{"formula": "Tl(NO₃)₃", "sg": "R3̄c", "case": "start: r²SCAN", "xc": "derived from DFT (r2SCAN)", "band gap of the r2SCAN starting point for G0W0 [eV]": 1.80}
{"formula": "Li₅TiAs₃", "sg": "C2/c", "xc": "derived from DFT (r2SCAN)", "band gap of the r2SCAN starting point for G0W0 [eV]": 0.79}